According to r²SCAN, triclinic SrWN$_3$ (P1, #1) has a phonon contribution to the entropy (T = 50 K) of 9.0 J/(mol K), a phonon contribution to the entropy (T = 100 K) of 31.0 J/(mol K), a phonon contribution to the entropy (T = 200 K) of 72.0 J/(mol K), a phonon contribution to the entropy (T = 298 K) of 106.0 J/(mol K), a phonon contribution to the entropy (T = 600 K) of 178.5 J/(mol K) and a phonon contribution to the entropy (T = 1000 K) of 238.5 J/(mol K).

In the lab, CaAl2O4 (P21/c) shows a standard entropy of 27.25 cal/(mol K) (298 K) and a heat capacity of 120.8 J/(mol K) (298.15 K). At the harmonic phonons in HSE06 (as a correction to r²SCAN's) level, calcium ferrite-type CaAl2O4 (Pnma) shows an upper-to-lower edge frequency ratio of the lowest phonon band gap (HSE06, 1 if no gap) of 1, a harmonic ZPVE at the HSE06 level of 81.9 meV per atom, a vibrational entropy at 298 K (HSE06) of 87.5 J/(mol K) and a HSE06 harmonic constant-volume heat capacity C$_V$ at 298 K of 120.4 J/(mol K).

According to r²SCAN+rVV10, monoclinic La$_4$SiPBr$_2$ (P2/m, #10) has an energy above hull (E$_{hull}$) of 0.0 meV per atom, a cohesive energy per atom of 5.12 eV atom⁻¹, a total DOS at the Fermi energy of 0.48 per eV per atom, a bare Sommerfeld coefficient of 9.12 mJ/(mol K²) and a density of 5.48 g cm⁻³.

According to r²SCAN+rVV10, amorphous Zn64In18Sn18 oxide (remark: a learned potential made the glass) has a S$_{vib}$ at room temperature of 2.72 k_B per atom and a vibrational zero-point energy of 60.2 meV per atom.